First-principles data

formula	space group	functional	result
tetragonal LaCuAuGe2	I-4m2, tetragonal	DFT-PBEsol	unit cell volume 190.0 Å³; number of formula units Z 2
MgZrPd2	Cmcm	DFT-r2SCAN	unit cell volume (Z = 4) 285.9 Å³
trigonal yttrium oxycyanamide	P-3m1, trigonal	rev-vdW-DF2	cell volume V 97.16 Å³; number of atoms in the cell 7
Ti6GaN	R-3	PET-MAD-S 1.6 (machine-learned potential)	unit cell volume (hexagonal axes, Z = 3) 367.4 Å³
hexagonal Ni2Cu2InSn	P-6m2, hexagonal	SOGGA	volume of the conventional unit cell 83.32 Å³; number of formula units Z 1
rhombohedral InGa2AlSb4	R3m, rhombohedral	rVV10	volume of the conventional unit cell (hexagonal axes, 24 atoms) 773.6 Å³
Pb3GeO8	P-4m2	DFT-PBEsol	cell volume V 177.0 Å³; number of formula units Z 1
rhombohedral CoNi2Si4	R-3m, rhombohedral	DFT-r2SCAN	unit cell volume (hexagonal axes, 21 atoms) 266.5 Å³
tetragonal Co4Ni2AlIn5	I4/mmm, tetragonal	PET-OMat-S (machine-learned potential)	cell volume 355.4 Å³; number of formula units Z 2
monoclinic PtPd2NiSi4	Pm, monoclinic	PET-MAD-S 1.6 (machine-learned potential)	unit-cell volume 113.3 Å³; number of atoms in the cell 8; volume per atom 14.16 Å³
monoclinic Cs2Li3WAs3Se	P21/c, monoclinic	DFT-r2SCAN	unit cell volume 1104 Å³; number of formula units Z 4
ScHf6N8	Fm-3m	DFT-r2SCAN	volume of the unit cell (60 atoms) 720.6 Å³